Computed values

Within DFT-r2SCAN, Zr6Pd5Au (space group C2/m) is found to have a resistivity–mean free path product along the worst axis of 22.3 ×10⁻¹⁶ Ω m².
TiPt8Cu2 (space group C2/m) was studied in DFT-r2SCAN, where its CIELAB lightness L* equals 87, its a* value equals -1, its CIELAB b* (+ yellow, − blue) equals 4 and its C* (CIELAB color) equals 4.
Sr2CaPd3Si6 (space group C2/m) was studied in DFT-r2SCAN, where its lowest q = 0 optical phonon frequency ν_opt (minus sign if imaginary) equals 69.19 cm^-1.
Within DFT-PBEsol, LaRuRhAs2 (space group I-4m2) (remark: without LO-TO splitting) is found to have an ω_max(Γ) of 270 cm^-1.
AgFeS2 (space group I-42d) was studied in DFT-r2SCAN, where its average partial charge on silver by Bader partitioning equals 0.48 e, its average partial charge on iron by Bader partitioning equals 1.20 e and its average partial charge on sulfur by Bader partitioning equals -0.84 e.
ScGa2Si (space group P4/mmm) was studied in DFT-r2SCAN, where its Si 3p PDOS per atom integrated over occupied states equals 2.6 and its occupied Si 3p band center relative to the Fermi level equals -3.78 eV.
Within DFT-r2SCAN, InSi3N5 (space group Pna2_1) is found to have a volumetric mass density of 4.25 g/cm³, an E_compound − E_competing phases of 33 meV atom⁻¹ and an atomisation energy per atom of 5.47 eV/atom.
TaNbSi2As2 (space group P4mm) was studied in DFT-r2SCAN, where its electric field gradient (EFG) Vzz at tantalum nuclei equals -13.6 ×10²¹ V/m², its η of the EFG at Ta equals 0.00, its Ta quadrupolar coupling magnitude equals 1044 MHz, its highest ν_NQR(Ta) equals 224 MHz, its electric field gradient (EFG) Vzz at niobium nuclei equals -4.95 ×10²¹ V/m² and its η of the EFG at Nb equals 0.00.
Zn5S2Se3 (space group R-3m) was studied in DFT-PBEsol, where its average DOS within approximately ±0.2 eV of the Fermi level equals 0.249 states/eV per atom.
Within r2SCAN+rVV10, Sr2LaIr (space group Amm2) is found to have an average Bader volume of Sr of 36.3 Å^3, an average Bader volume of La of 37.8 Å^3 and an average Bader volume of Ir of 38.9 Å^3.
Within DFT-r2SCAN, Zn4P6N12S (space group I-43m) is found to have a highest linear electro-optical (Pockels) coefficient of 0.94 pm/V, a maximum n³r of 8.12 pm/V, a maximum n³r/ε with ε along the applied field of 1.00 pm/V and a n of 2.055.
MgMn2S4 (space group P2/m) was studied in DFT-r2SCAN, where its average partial charge on magnesium by Bader partitioning equals 1.69 e, its average partial charge on manganese by Bader partitioning equals 1.33 e and its average partial charge on sulfur by Bader partitioning equals -1.09 e.
Within DFT-r2SCAN, BaZn2InSn (space group P4/nmm) is found to have a CIELAB lightness L* of 78, an a* value of -1, a CIELAB b* (+ yellow, − blue) of -4 and a C* (CIELAB color) of 4.
Lu2VBiO8 (space group I-4) was studied in AM05 (remark: doubtful: it includes the strain energy of another functional's geometry), where its energy of mixing ΔE_mix (reference states: LuVO4 and LuBiO4, both in space group I41/a) equals 36.50 meV atom⁻¹.
Ba4ZrO6 (space group R-3c) was studied in DFT-r2SCAN, where its band gap pressure coefficient equals 19.8 meV/GPa, its theoretical change in band gap per unit volumetric strain equals -1.64 eV, its theoretical aV (lowest direct gap) equals -1.64 eV and its bulk modulus (K) equals 82.7 GPa.
Cu2ZnGeTe3S (space group Cm) (T = 300 K) was studied in r2SCAN+rVV10, where its lattice component of thermal conductivity (κl) equals 7.0 W/m·K, its monoisotopic lattice thermal conductivity equals 7.2 W/m·K, its lattice thermal conductivity at a grain size of 100 nm equals 3.4 W/m·K, its lattice heat diffusivity equals 4.4 mm²/s, its ρc_v equals 1.61 MJ/(m³ K) and its heat-capacity-weighted anharmonic phonon linewidth as a percentage of frequency equals 1.3.
Within DFT (LDA), GeSiS2Se2 (space group C2) (remark: without LO-TO splitting) is found to have an ω_max(Γ) of 519 cm^-1.
Within vdW-DF-cx, PtGeS3 (space group Pnma) is found to have a net magnetic moment μ of 0.00 μB/atom.
HfTiAuN (space group Cmcm) was studied in DFT-r2SCAN, where its stiffness coefficient c11 equals 360 GPa, its stiffness coefficient c12 equals 92.7 GPa, its stiffness coefficient c13 equals 136 GPa, its stiffness coefficient c22 equals 276 GPa, its stiffness coefficient c23 equals 179 GPa and its stiffness coefficient c33 equals 325 GPa.
C14 HfAl2 was studied in DFT-r2SCAN, where its plasma frequency equals 2.14 eV, its rms electron group velocity at EF equals 3.12 ×10⁵ m/s, its ρλ equals 40.7 ×10⁻¹⁶ Ω m², its minimum plasma frequency equals 2.06 eV, its largest principal plasma frequency equals 2.29 eV and its figure of merit ρλ along the optimal transport axis equals 40.6 ×10⁻¹⁶ Ω m².
B0.6Al0.4O1.5 glass was studied in r2SCAN with HSE06's shift (remark: a learned potential made the glass), where its theoretical optical gap E_opt from Tauc extrapolation equals 6.874 eV and its n(633 nm) equals 1.551.
Within DFT-r2SCAN, MnCuZnGa (space group Pmmm) is found to have an electric field gradient (EFG) Vzz at manganese nuclei of -0.54 ×10²¹ V/m², a η of the EFG at Mn of 0.42, a Mn quadrupolar coupling magnitude of 4.28 MHz, a highest ν_NQR(Mn) of 1.24 MHz, an electric field gradient (EFG) Vzz at copper nuclei of 1.57 ×10²¹ V/m² and a η of the EFG at Cu of 0.63.
ZrTiTaNb (space group F-43m) was studied in DFT-r2SCAN, where its Zr 4d PDOS per atom integrated over occupied states equals 3.2, its occupied Zr 4d band center relative to the Fermi level equals -1.59 eV, its Ti 3d PDOS per atom integrated over occupied states equals 2.8, its occupied Ti 3d band center relative to the Fermi level equals -1.25 eV, its Ta 5d PDOS per atom integrated over occupied states equals 4.0 and its occupied Ta 5d band center relative to the Fermi level equals -1.51 eV.
Within DFT-PBEsol, Ca2NiTe4O10Cl2 (space group P-1) is found to have an a-axis length of 5.490 Å, a length of lattice vector b of 7.137 Å and a unit cell dimension c of 8.601 Å.
Within r2SCAN+U, MgV2O4 (space group P-1) is found to have a stiffness coefficient c24 of 24.1 GPa, a stiffness coefficient c25 of -0.2 GPa, a stiffness coefficient c26 of 21.1 GPa, a stiffness coefficient c34 of 12.2 GPa, a stiffness coefficient c35 of -2.8 GPa and a stiffness coefficient c36 of -3.0 GPa.
BaAuBi3 (space group Pmn2_1) was studied in r2SCAN+rVV10, where its optical dielectric constant (real part, 633 nm) equals -1.5 and its Im(ε) at 633 nm equals 21.
Within DFT-r2SCAN, PdGa6Al (space group C2/m) is found to have an Al quadrupolar coupling magnitude of 5.01 MHz and a highest ν_NQR(Al) of 1.45 MHz.
Within DFT-HSE06, a Be-for-Ga substitution next to a Zn-for-Ga substitution in β-gallium(III) oxide (space group C2/m) (remark: the host may rearrange around Be_Ga–Zn_Ga(+2)) is found to have a μ_spin(q = +2) of 2 μB.
Within DFT (LDA), Ga2TeS (space group P4/mmm) is found to have an average DOS within approximately ±0.2 eV of the Fermi level of 0.351 states/eV per atom and a Fermi velocity averaged over the Fermi surface of 8.610 10⁵ m/s.
Within r2SCAN+rVV10, K3Ac3NpS8 (space group R-3m) is found to have a maximum spin moment within an atomic sphere of 2.96 μB.
In the lab, ZrO2 (phase not stated) shows a thermal conductivity of 2 W/(m K) (typical value). Within DFT-r2SCAN, zirconium dioxide (ZrO2) (space group Pnma) (T = 300 K) is found to have a lattice component of thermal conductivity (κl) of 12 W/m·K, a monoisotopic lattice thermal conductivity of 12 W/m·K, a lattice thermal conductivity at a grain size of 100 nm of 7.8 W/m·K, a lattice heat diffusivity of 4.7 mm²/s, a ρc_v of 2.62 MJ/(m³ K) and a heat-capacity-weighted anharmonic phonon linewidth as a percentage of frequency of 1.8.
BiGaAl2O6 (space group C2/c) was studied in DFT-HSE06, where its theoretical direct gap Eg^dir equals 4.14 eV, its theoretical Eg (with SOC) equals 3.55 eV and its theoretical minimum direct band gap with spin-orbit coupling equals 3.61 eV.